DFT results

IrTc (No. 187) was studied in r2SCAN, where its energy above hull equals 92 meV/atom, its cohesive energy equals 6.92 eV/atom, its states at Fermi level equals 0.71 per eV per atom, its unenhanced Sommerfeld coefficient equals 3.34 mJ/(mol K²), its density equals 17.09 g/cm³ and its formation energy with spin-orbit coupling equals -0.234 eV/atom.

ZnNb$_{2}$Hf (No. 123) was studied in r2SCAN, where its energy above hull equals 81 meV/atom, its cohesive energy equals 5.22 eV/atom, its states at Fermi level equals 0.73 per eV per atom, its unenhanced Sommerfeld coefficient equals 6.84 mJ/(mol K²), its density equals 9.98 g/cm³ and its formation energy with spin-orbit coupling equals -0.045 eV/atom.

Ce$_{4}$PAt$_{5}$ (No. 12) was studied in r2SCAN+rVV10, where its energy above hull equals 0.0 meV/atom, its states at Fermi level equals 0.34 per eV per atom, its unenhanced Sommerfeld coefficient equals 8.0 mJ/(mol K²) and its density equals 7.21 g/cm³.

Within r2SCAN, SnGa$_{3}$Zn$_{4}$Ca$_{2}$ (No. 115) is found to have an energy above hull of 44 meV/atom, a cohesive energy of 2.55 eV/atom, a states at Fermi level of 0.29 per eV per atom, an unenhanced Sommerfeld coefficient of 6.9 mJ/(mol K²), a density of 5.61 g/cm³ and a formation energy with spin-orbit coupling of -0.368 eV/atom.